* Sn4GeSi3 (space group R3m): PET-OMat-S (machine-learned potential) conventional cell volume (hexagonal axes) 678.8 Å³, number of formula units Z 3
* BaCaHf2O6 (space group Fm-3m): DFT-PBEsol unit cell volume 559.6 Å³, number of atoms in the cell 40, volume per atom 13.99 Å³
* orthorhombic AlAu₂Zr (space group Immm, no. 71): DFT-HSE06 volume of the conventional unit cell (Z = 2) 144.1 Å³
* rhombohedral TiF₃: SCAN unit cell volume (hexagonal axes) 357.1 Å³, number of formula units Z 6